First-principles data

compound, symmetry, functional, remark, result
trigonal Se, "P3₁21, no. 152", HSE06 + SOC, -, S_undoped(900 K) with DOS scattering -736 uV/K
orthorhombic PdGeS, "Pca2₁, no. 29", r²SCAN + SOC, "The undoped crystal's own electrons and holes change the coefficient by 10 μV/K or more up to 10¹⁸ per cm³ at 300 K, up to 10¹⁹ at 600 K and up to 10²⁰ at 900 K, and the second set's often at heavier doping and lower temperature too. Those values, of which some even have their sign reversed, hang on the gap, and on giving electrons and holes the same relaxation time. r2SCAN usually makes a gap too narrow. HSE06 gives these bands a gap of 0.46 eV", S_undoped(300 K) with DOS scattering -431 uV/K; S_undoped(600 K) with DOS scattering -239 uV/K; S_undoped(900 K) with DOS scattering -167 uV/K
hexagonal DyIr₃B₂, "P6/mmm, no. 191", hybrid DFT (HSE06), -, S_undoped(300 K) with DOS scattering -10 uV/K; S_undoped(600 K) with DOS scattering -18 uV/K; S_undoped(900 K) with DOS scattering -22 uV/K
tetragonal AgGaTe₂, "P-4m2, no. 115", HSE06 + SOC, -, S_undoped(300 K) with DOS scattering -497 uV/K; S_undoped(600 K) with DOS scattering -275 uV/K; S_undoped(900 K) with DOS scattering -191 uV/K
perovskite CaHfS₃, -, r²SCAN + SOC, -, S_undoped(900 K) with DOS scattering 292 uV/K
CuPtRhS4, Imma, r²SCAN + SOC, "The undoped crystal's own electrons and holes change the coefficient by 10 μV/K or more up to 10¹⁹ per cm³ at 600 K and up to 10²⁰ at 900 K, and the second set's often at heavier doping and lower temperature too. Those values, of which some even have their sign reversed, hang on the gap, and on giving electrons and holes the same relaxation time. r2SCAN usually makes a gap too narrow. HSE06 gives these bands a gap of 1.32 eV", S_undoped(600 K) with DOS scattering -580 uV/K; S_undoped(900 K) with DOS scattering -396 uV/K
orthorhombic BaIn₂Te₄, "Cccm, no. 66", HSE06 + SOC, -, S_undoped(900 K) with DOS scattering -748 uV/K
BiInTe2, R3m, HSE06 + SOC, -, S_undoped(300 K) with DOS scattering 35 uV/K; S_undoped(600 K) with DOS scattering 28 uV/K; S_undoped(900 K) with DOS scattering 23 uV/K
In2SeS, P3m1, HSE06 + SOC, -, S_undoped(600 K) with DOS scattering -858 uV/K; S_undoped(900 K) with DOS scattering -575 uV/K
orthorhombic Sm₄O₄Se₃, "Amm2, no. 38", r²SCAN + SOC, -, S_undoped(900 K) with DOS scattering -699 uV/K
Cs2SiP2, Ibam, r²SCAN + SOC, -, S_undoped(900 K) with DOS scattering 420 uV/K
monoclinic Ge₃AsP₂, "C2/m, no. 12", HSE06 + SOC, -, S_undoped(600 K) with DOS scattering 220 uV/K; S_undoped(900 K) with DOS scattering 296 uV/K
cubic CsPbCl₃, "Pm-3m, no. 221", HSE06 + SOC, -, S_undoped(900 K) with DOS scattering 170 uV/K
BaSr3Bi2O, I4mm, HSE06 + SOC, -, S_undoped(600 K) with DOS scattering -188 uV/K; S_undoped(900 K) with DOS scattering -120 uV/K
monoclinic ordered Zr₀.₅Ti₀.₅Se₂, "P2/m, no. 10", r²SCAN + SOC, "The undoped crystal's own electrons and holes change the coefficient by 10 μV/K or more up to 10¹⁹ per cm³ at 300 K, up to 10²⁰ at 600 K and up to 10²⁰ at 900 K, and the second set's often at heavier doping and lower temperature too. Those values hang on the overlap, and on giving electrons and holes the same relaxation time. r2SCAN can close a real gap. HSE06 gives these bands a gap of 0.23 eV", S_undoped(300 K) with DOS scattering 64 uV/K; S_undoped(600 K) with DOS scattering 66 uV/K; S_undoped(900 K) with DOS scattering 68 uV/K
orthorhombic MgCd₂ZnO₄, "Imma, no. 74", r²SCAN + SOC, "The undoped crystal's own electrons and holes change the coefficient by 10 μV/K or more up to 10¹⁸ per cm³ at 900 K, and the second set's often at heavier doping and lower temperature too. Those values hang on the gap, and on giving electrons and holes the same relaxation time. r2SCAN usually makes a gap too narrow. HSE06 gives these bands a gap of 1.92 eV", S_undoped(600 K) with DOS scattering -791 uV/K; S_undoped(900 K) with DOS scattering -512 uV/K
trigonal BiGeTe₃, "P-31m, no. 162", HSE06 + SOC, -, S_undoped(300 K) with DOS scattering -130 uV/K; S_undoped(600 K) with DOS scattering -102 uV/K; S_undoped(900 K) with DOS scattering -83 uV/K
monoclinic La₂AgP₂O, "C2/m, no. 12", HSE06 + SOC, -, S_undoped(300 K) with DOS scattering -195 uV/K; S_undoped(600 K) with DOS scattering 4 uV/K; S_undoped(900 K) with DOS scattering 45 uV/K
rhombohedral NaNdSe₂, "R-3m, no. 166", r²SCAN + SOC, -, S_undoped(900 K) with DOS scattering -729 uV/K
tetragonal CaRu₂As₂, "I4/mmm, no. 139", r²SCAN + SOC, "The undoped crystal's own electrons and holes change the coefficient by 10 μV/K or more up to 10²¹ per cm³ at 300 K, up to 10²¹ at 600 K and up to 10²¹ at 900 K, and the second set's often at heavier doping and lower temperature too. Those values, of which some even have their sign reversed, hang on the overlap, and on giving electrons and holes the same relaxation time. r2SCAN can close a real gap. HSE06 gives these bands no gap", S_undoped(300 K) with DOS scattering -3 uV/K; S_undoped(600 K) with DOS scattering -5 uV/K; S_undoped(900 K) with DOS scattering -9 uV/K
monoclinic Ta₃SBr₇, "Cm, no. 8", r²SCAN + SOC, "The undoped crystal's own electrons and holes change the coefficient by 10 μV/K or more up to 10¹⁸ per cm³ at 600 K and up to 10¹⁹ at 900 K, and the second set's often at heavier doping and lower temperature too. Those values, of which some even have their sign reversed, hang on the gap, and on giving electrons and holes the same relaxation time. r2SCAN usually makes a gap too narrow. HSE06 gives these bands a gap of 1.58 eV; The holes are so heavy that they may hop rather than move in bands, which the calculation assumes", S_undoped(600 K) with DOS scattering -706 uV/K; S_undoped(900 K) with DOS scattering -490 uV/K
hexagonal Na₆WP₄, "P6₃mc, no. 186", HSE06 + SOC, -, S_undoped(900 K) with DOS scattering -376 uV/K
monoclinic BiInS₂, "C2/m, no. 12", r²SCAN + SOC, "The undoped crystal's own electrons and holes change the coefficient by 10 μV/K or more up to 10²⁰ per cm³ at 300 K, up to 10²⁰ at 600 K and up to 10²⁰ at 900 K, and the second set's often at heavier doping and lower temperature too. Those values hang on the overlap, and on giving electrons and holes the same relaxation time. r2SCAN can close a real gap. HSE06 gives these bands no gap", S_undoped(600 K) with DOS scattering 12 uV/K; S_undoped(900 K) with DOS scattering 25 uV/K
tetragonal Pt₅PbSi, "P4/mmm, no. 123", r²SCAN + SOC, "The undoped crystal's own electrons and holes change the coefficient by 10 μV/K or more up to 10²¹ per cm³ at 300 K, up to 10²¹ at 600 K and up to 10²¹ at 900 K, and the second set's often at heavier doping and lower temperature too. Those values, of which some even have their sign reversed, hang on the overlap, and on giving electrons and holes the same relaxation time. HSE06 gives these bands no gap", S_undoped(300 K) with DOS scattering -2 uV/K; S_undoped(600 K) with DOS scattering -1 uV/K; S_undoped(900 K) with DOS scattering -7 uV/K
cubic Y₃Au₃Sb₄, "I-43d, no. 220", HSE06 + SOC, -, S_undoped(600 K) with DOS scattering -712 uV/K; S_undoped(900 K) with DOS scattering -478 uV/K
monoclinic HfTi₂Ni₂Pd₂As₄, "Pm, no. 6", r²SCAN + SOC, "The undoped crystal's own electrons and holes change the coefficient by 10 μV/K or more up to 10²⁰ per cm³ at 300 K, up to 10²¹ at 600 K and up to 10²¹ at 900 K, and the second set's often at heavier doping and lower temperature too. Those values, of which some even have their sign reversed, hang on the overlap, and on giving electrons and holes the same relaxation time. r2SCAN can close a real gap. HSE06 gives these bands no gap", S_undoped(300 K) with DOS scattering 15 uV/K; S_undoped(600 K) with DOS scattering 35 uV/K; S_undoped(900 K) with DOS scattering 47 uV/K
tetragonal TmMgSn, "I4/mmm, no. 139", r²SCAN + SOC, "The undoped crystal's own electrons and holes change the coefficient by 10 μV/K or more up to 10²⁰ per cm³ at 300 K, up to 10²¹ at 600 K and up to 10²¹ at 900 K, and the second set's often at heavier doping and lower temperature too. Those values hang on the overlap, and on giving electrons and holes the same relaxation time. r2SCAN can close a real gap. In the DFT code and without spin-orbit coupling, HSE06 gives these bands no gap", S_undoped(300 K) with DOS scattering 8 uV/K; S_undoped(600 K) with DOS scattering 8 uV/K; S_undoped(900 K) with DOS scattering 4 uV/K
orthorhombic BaYAuSe₃, "Cmcm, no. 63", r²SCAN + SOC, -, S_undoped(900 K) with DOS scattering 179 uV/K
orthorhombic Na₂CuAs, "Cmcm, no. 63", HSE06 + SOC, -, S_undoped(600 K) with DOS scattering -444 uV/K; S_undoped(900 K) with DOS scattering -396 uV/K
orthorhombic Tl₂PdSe₂, "Pbam, no. 55", r²SCAN + SOC, "The undoped crystal's own electrons and holes change the coefficient by 10 μV/K or more up to 10²⁰ per cm³ at 300 K, up to 10²⁰ at 600 K and up to 10²¹ at 900 K, and the second set's often at heavier doping and lower temperature too. Those values, of which some even have their sign reversed, hang on the overlap, and on giving electrons and holes the same relaxation time. r2SCAN can close a real gap. HSE06 gives these bands a gap of 0.11 eV", S_undoped(300 K) with DOS scattering 21 uV/K; S_undoped(600 K) with DOS scattering 24 uV/K; S_undoped(900 K) with DOS scattering 19 uV/K
AgHg2AlTe4, I-42m, HSE06 + SOC, -, S_undoped(600 K) with DOS scattering -601 uV/K; S_undoped(900 K) with DOS scattering -394 uV/K
tetragonal CuBe₂GaTe₄, "I-42m, no. 121", HSE06 + SOC, -, S_undoped(900 K) with DOS scattering -296 uV/K